Computed values

DFT-r2SCAN gives KSbO3 in Fd-3m an rms atomic displacement of potassium per Cartesian direction at 0 K of 0.066 angstrom, an rms atomic displacement of antimony per Cartesian direction at 0 K of 0.028 angstrom and an rms atomic displacement of oxygen per Cartesian direction at 0 K of 0.055 angstrom.
DFT-r2SCAN predicts that In6TeO12 in R-3 has an rms atomic displacement of indium per Cartesian direction at 0 K of 0.034 angstrom, an rms atomic displacement of tellurium per Cartesian direction at 0 K of 0.027 angstrom and an rms atomic displacement of oxygen per Cartesian direction at 0 K of 0.055 angstrom.
r2SCAN+U predicts that strontium molybdenum fluoride (SrMoF5) in C2/c has an rms atomic displacement of strontium per Cartesian direction at 0 K of 0.041 angstrom, an rms atomic displacement of molybdenum per Cartesian direction at 0 K of 0.036 angstrom and an rms atomic displacement of fluorine per Cartesian direction at 0 K of 0.075 angstrom.
r2SCAN+rVV10 gives SmBr3 (samarium(III) bromide) in Cmcm an rms atomic displacement of samarium per Cartesian direction at 0 K of 0.038 angstrom and an rms atomic displacement of bromine per Cartesian direction at 0 K of 0.047 angstrom.
DFT-r2SCAN gives Cs2SO4 in Pnma an rms atomic displacement of cesium per Cartesian direction at 0 K of 0.048 angstrom, an rms atomic displacement of sulfur per Cartesian direction at 0 K of 0.049 angstrom and an rms atomic displacement of oxygen per Cartesian direction at 0 K of 0.074 angstrom.
DFT-r2SCAN predicts that barium palladium hydride (Ba2PdH4) in Pnma has an rms atomic displacement of barium per Cartesian direction at 0 K of 0.041 angstrom, an rms atomic displacement of palladium per Cartesian direction at 0 K of 0.045 angstrom and an rms atomic displacement of hydrogen per Cartesian direction at 0 K of 0.167 angstrom.
DFT-r2SCAN gives the Mn-Fe-Al compound Mn2Fe3Al3 in Immm an rms atomic displacement of manganese per Cartesian direction at 0 K of 0.042 angstrom, an rms atomic displacement of iron per Cartesian direction at 0 K of 0.041 angstrom and an rms atomic displacement of aluminum per Cartesian direction at 0 K of 0.049 angstrom.
DFT-r2SCAN predicts that zirconium palladium silicide (ZrPdSi) in Pnma has an rms atomic displacement of zirconium per Cartesian direction at 0 K of 0.034 angstrom, an rms atomic displacement of palladium per Cartesian direction at 0 K of 0.035 angstrom and an rms atomic displacement of silicon per Cartesian direction at 0 K of 0.046 angstrom.
DFT-r2SCAN gives YScOSe2 in P4/nmm an rms atomic displacement of yttrium per Cartesian direction at 0 K of 0.038 angstrom, an rms atomic displacement of scandium per Cartesian direction at 0 K of 0.048 angstrom, an rms atomic displacement of oxygen per Cartesian direction at 0 K of 0.054 angstrom and an rms atomic displacement of selenium per Cartesian direction at 0 K of 0.045 angstrom.
DFT-r2SCAN gives CaZr2TeO8 in Cmmm an rms atomic displacement of calcium per Cartesian direction at 0 K of 0.046 angstrom, an rms atomic displacement of zirconium per Cartesian direction at 0 K of 0.034 angstrom, an rms atomic displacement of tellurium per Cartesian direction at 0 K of 0.027 angstrom and an rms atomic displacement of oxygen per Cartesian direction at 0 K of 0.057 angstrom.
DFT-r2SCAN gives potassium lithium zirconium oxide (K2Li14Zr3O14) in Immm an rms atomic displacement of potassium per Cartesian direction at 0 K of 0.069 angstrom, an rms atomic displacement of lithium per Cartesian direction at 0 K of 0.079 angstrom, an rms atomic displacement of zirconium per Cartesian direction at 0 K of 0.033 angstrom and an rms atomic displacement of oxygen per Cartesian direction at 0 K of 0.057 angstrom.
DFT-r2SCAN gives the Ca-Zn-Sn compound CaZnSn in P6_3mc an rms atomic displacement of calcium per Cartesian direction at 0 K of 0.053 angstrom, an rms atomic displacement of zinc per Cartesian direction at 0 K of 0.049 angstrom and an rms atomic displacement of tin per Cartesian direction at 0 K of 0.038 angstrom.